Simulation summary

Mg3ZnInSbTe4 [Cm] / HSE06 / conventional cell volume 664.4 Å³ / number of atoms in the cell 20 / volume per atom 33.22 Å³